Calculated properties

WAgCu (No. 107) by r²SCAN -> cell volume V (Z = 2) 88.40 Å³, volume per atom 14.73 Å³
InSnTeI (No. 31) by vdW-DF3-opt2 -> unit-cell volume (Z = 2) 271.2 Å³
Zr2Nb2Zn (No. 139) by BLYP -> unit-cell volume (Z = 2) 202.4 Å³, volume per atom 20.24 Å³
Cs4HfIn4SiP8 (No. 23) by GGA-PBEsol -> conventional cell volume 1042 Å³, number of formula units Z 2, volume per atom 28.95 Å³
Cs2CuAsI6 (No. 225) by GGA-PBEsol -> volume of the conventional unit cell (40 atoms) 1486 Å³
NbWMo2 (Imm2) by HSE12s -> unit-cell volume (Z = 2) 127.7 Å³
Zr3N2 (No. 70) by r²SCAN -> cell volume (Z = 16) 1170 Å³, volume per atom 14.62 Å³
Mg2SeI2 (No. 164) by LDA -> conventional cell volume 133.7 Å³, number of formula units Z 1
AlB3P4 (No. 215) by PET-MAD-S 1.6 (machine-learned potential) -> cell volume (8 atoms) 110.1 Å³, volume per atom 13.76 Å³
orthorhombic CaSnO3 by r²SCAN -> volume of the conventional unit cell (Z = 4) 247.4 Å³
Sc2Cu2GeSn (P3m1) by LDA -> unit-cell volume 99.94 Å³, number of atoms in the cell 6
D022 NbNi3 by GGA-PBEsol -> volume of the conventional unit cell (8 atoms) 95.13 Å³
Zn2Al2S5 (No. 4) by HSE06 -> unit cell volume 378.9 Å³, number of formula units Z 2
AuAlTe2 (I-42d) by GGA-PBEsol -> unit cell volume (Z = 4) 471.4 Å³
YNi3Sn2 (No. 191) by r²SCAN -> unit cell volume 314.3 Å³, number of formula units Z 3, volume per atom 17.46 Å³
TiSiC2 (No. 160) by PET-MAD-S 1.6+D3(BJ) (machine-learned potential) -> cell volume (hexagonal axes) 138.4 Å³, number of formula units Z 3
InGaPSb (No. 25) by GGA-PBEsol -> unit cell volume 214.3 Å³, number of formula units Z 2
CsK2Nb3O9 (No. 99) by r²SCAN -> cell volume V 228.6 Å³, number of atoms in the cell 15
ScAu3O6 (No. 2) by AM05 -> unit cell volume 133.9 Å³, number of formula units Z 1
Hg2Cu3S5 (R3m) by LDA -> unit cell volume (hexagonal axes) 574.1 Å³, number of atoms in the cell 30
La2Se2HF (No. 187) by PET-MAD-S 1.6+D3(BJ) (machine-learned potential) -> volume of the unit cell 121.6 Å³, number of atoms in the cell 6
HfZrSi2As2 (P4mm) by GGA-PBEsol -> volume of the unit cell 104.6 Å³, number of atoms in the cell 6, volume per atom 17.43 Å³
InAl4P2As3 (No. 119) by r²SCAN -> unit-cell volume 457.9 Å³, number of formula units Z 2
PbSi4O9 (No. 5) by r²SCAN+rVV10 -> conventional cell volume (28 atoms) 308.8 Å³